Simulation summary

r2SCAN gives Zr$_{5}$Ge$_{3}$ [#193] a shortest Zr–Ge bond length of 2.76 Å and a closest Zr–Zr contact distance of 2.81 Å.
r2SCAN+rVV10 predicts that RbCuMgCl$_{6}$ [#5] has a shortest Cu–Cl bond length of 2.18 Å, a shortest Mg–Cl bond length of 2.37 Å and a shortest Rb–Cl bond length of 3.23 Å.
r2SCAN gives LaYAuSi$_{3}$ [#69] a closest Si–Si contact distance of 2.34 Å, a shortest Au–Si bond length of 2.37 Å, a shortest La–Si bond length of 3.16 Å and a shortest Y–Au bond length of 3.19 Å.
r2SCAN predicts that Sc$_{2}$IrAuC [#123] has a shortest Ir–C bond length of 1.91 Å, a shortest Sc–C bond length of 2.31 Å and a shortest Sc–Au bond length of 3.00 Å.
r2SCAN gives Ba$_{3}$AgTa$_{2}$O$_{9}$ [#12] a shortest Ta–O bond length of 1.90 Å, a shortest Ag–O bond length of 2.10 Å and a shortest Ba–O bond length of 2.84 Å.
r2SCAN gives Sc4Mg3Rh [P4/mmm] a shortest Sc–Rh bond length of 2.80 Å and a shortest Sc–Mg bond length of 3.12 Å.
r2SCAN predicts that Sc$_{4}$HfPt$_{5}$ [#123] has a shortest Hf–Pt bond length of 2.82 Å and a shortest Sc–Pt bond length of 2.83 Å.
r2SCAN gives LaMgRh$_{2}$Si$_{2}$ [#164] a shortest Rh–Si bond length of 2.43 Å, a shortest Mg–Rh bond length of 2.62 Å and a shortest La–Si bond length of 3.18 Å.
r2SCAN+rVV10 gives La$_{8}$As$_{3}$Te$_{4}$S [#166] a shortest La–S bond length of 3.00 Å, a shortest La–As bond length of 3.02 Å and a shortest La–Te bond length of 3.26 Å.
r2SCAN+rVV10 predicts that FrSbCl$_{6}$ [#15] has a shortest Sb–Cl bond length of 2.39 Å and a shortest Fr–Cl bond length of 3.62 Å.
r2SCAN predicts that TaFe$_{2}$Ni [#123] has a closest Fe–Fe contact distance of 2.58 Å and a shortest Ta–Ni bond length of 2.58 Å.
r2SCAN predicts that Nd$_{2}$Zn$_{3}$Ge$_{6}$ [#63] has a closest Ge–Ge contact distance of 2.47 Å, a shortest Zn–Ge bond length of 2.51 Å and a shortest Nd–Ge bond length of 3.11 Å.